Simulation summary

Ta3Si (P42/n), (110) surface, ending in Ta over Ta and TaSi | r2SCAN meta-GGA | half the trace of the surface stress tensor (tensile positive) 0.7 N/m
Co3GaAl2 (P4/mmm), (110) surface, ending in Co3GaAl2 over Co3GaAl2 | r2SCAN meta-GGA | half the trace of the surface stress tensor (tensile positive) 2.6 N/m
Cu2TiS4 (Imma), (011) surface, ending in half a plane of CuTi2 over 3 S | r2SCAN meta-GGA | half the trace of the surface stress tensor (tensile positive) -0.7 N/m
(010) orthorhombic WTa surface (No. 65), WTa-terminated, with WTa beneath | r2SCAN meta-GGA | half the trace of the surface stress tensor (tensile positive) 3.5 N/m
(10-1) monoclinic KMnF₄·H₂O surface (No. 15), H-terminated, with HO beneath | r2SCAN+U | half the trace of the surface stress tensor (tensile positive) 0.2 N/m
(011) orthorhombic Rb₂BiMoO₈P surface (No. 73), Rb-terminated, with BiO beneath | r2SCAN meta-GGA | half the trace of the surface stress tensor (tensile positive) 0.2 N/m
(101) MoSi2-type AlAu₂ surface, terminated by a half-occupied layer of Al, with Au beneath | r2SCAN meta-GGA | half the trace of the surface stress tensor (tensile positive) 0.5 N/m
Ta2Mo2C3 (C2/m), (31-1) surface, ending in Mo over Ta2C3 | r2SCAN meta-GGA | half the trace of the surface stress tensor (tensile positive) 4.2 N/m
CsSeCN (Pnma), (100) surface, ending in Se over CsC | r2SCAN+rVV10 | half the trace of the surface stress tensor (tensile positive) 0.1 N/m
(111) Heusler SnMnRh₂ surface (No. 225), terminated by a half-occupied layer of Mn, with Rh beneath | r2SCAN meta-GGA | half the trace of the surface stress tensor (tensile positive) 1.0 N/m
(100) monoclinic Zr₂Hf₂C₃ surface (No. 12), terminated by a half-occupied layer of C, with HfZr beneath | r2SCAN meta-GGA | half the trace of the surface stress tensor (tensile positive) 1.1 N/m
Tm3Os (Pnma), (010) surface, ending in Tm over TmOs | r2SCAN meta-GGA | half the trace of the surface stress tensor (tensile positive) 1.5 N/m
(10-10) hexagonal Zr₅Sb₃P surface (No. 193), Sb-terminated, with Zr beneath | r2SCAN meta-GGA | half the trace of the surface stress tensor (tensile positive) 2.8 N/m
(100) C15 Be₂Nb surface, terminated by a half-occupied layer of Nb, with 2 Be beneath | r2SCAN meta-GGA | half the trace of the surface stress tensor (tensile positive) 2.1 N/m
(100) cubic Sn₂K₂O₃ surface, terminated by a half-occupied layer of K₄O₂, with O beneath | r2SCAN meta-GGA (remark: The ionisation energy lies outside the usual range, so it may be wrong) | half the trace of the surface stress tensor (tensile positive) -1.0 N/m
(100) monoclinic SnIn₂Se₄ surface (No. 12), terminated by a half-occupied layer of Sn, with Se beneath | r2SCAN+rVV10 | half the trace of the surface stress tensor (tensile positive) 0.3 N/m
(10-12) AlZr₃C₂ MAX phase surface, terminated by a half-occupied layer of Al₂C₂, with Zr beneath | r2SCAN meta-GGA | half the trace of the surface stress tensor (tensile positive) 0.3 N/m
(10-1) monoclinic GdP₅ surface (No. 11), P-terminated, with GdP₂ beneath | r2SCAN meta-GGA | half the trace of the surface stress tensor (tensile positive) 1.0 N/m
(111) cubic In₃Ho surface (No. 221), In3Ho-terminated, with In3Ho beneath | r2SCAN meta-GGA | half the trace of the surface stress tensor (tensile positive) 2.1 N/m
(10-1) monoclinic Zr₂In₂MnS₆ surface (No. 12), terminated by 3 S, with MnIn₂Zr₂ beneath | r2SCAN meta-GGA | half the trace of the surface stress tensor (tensile positive) 0.5 N/m
(2-1-12) trigonal MoSrAsO₆ surface (No. 149), O-terminated, with O, O and SrMoAs beneath | r2SCAN+U | half the trace of the surface stress tensor (tensile positive) 0.6 N/m
(110) B2 AuY surface, AuY-terminated, with AuY beneath | r2SCAN meta-GGA | half the trace of the surface stress tensor (tensile positive) 1.8 N/m
(112) tetragonal AlGa₂Nb surface (No. 119), AlGa2Nb-terminated, with AlGa2Nb beneath | r2SCAN meta-GGA | half the trace of the surface stress tensor (tensile positive) 2.8 N/m
(100) orthorhombic GaBa₃O surface (No. 62), Ba-terminated, with BaGaO beneath | r2SCAN+rVV10 | half the trace of the surface stress tensor (tensile positive) 0.5 N/m
(101) tetragonal GaZn₂Rh₄Hf surface (No. 123), terminated by a half-occupied layer of Zn, with Rh beneath | r2SCAN meta-GGA | half the trace of the surface stress tensor (tensile positive) 1.5 N/m
(010) orthorhombic MgTe₂O₅ surface (No. 60), MgO₃-terminated, with 2 Te beneath | r2SCAN meta-GGA | half the trace of the surface stress tensor (tensile positive) -0.1 N/m
(011) orthorhombic C₂H₇N₄NaO₂ surface (No. 62), H-terminated, with H₃N beneath | r2SCAN+rVV10 | half the trace of the surface stress tensor (tensile positive) 0.0 N/m
(101) anatase TiO₂ surface (No. 141), O-terminated, with Ti beneath | r2SCAN meta-GGA | half the trace of the surface stress tensor (tensile positive) 1.9 N/m
(10-10) hexagonal Ga₃RhSc₃Ge₂ surface (No. 189), Sc-terminated, with Ge beneath | r2SCAN meta-GGA | half the trace of the surface stress tensor (tensile positive) 1.4 N/m
(111) CsCl-type GaIr surface, terminated by a half-occupied layer of Ir, with Ga beneath | r2SCAN meta-GGA | half the trace of the surface stress tensor (tensile positive) 3.6 N/m
Ba3Al2Sn2 (Immm), (013) surface, ending in half a plane of Ba over Sn | r2SCAN meta-GGA | half the trace of the surface stress tensor (tensile positive) 0.1 N/m
Sc5TiN6 (C2/m), (131) surface, ending in Sc5TiN6 over Sc5TiN6 | r2SCAN meta-GGA | half the trace of the surface stress tensor (tensile positive) 3.1 N/m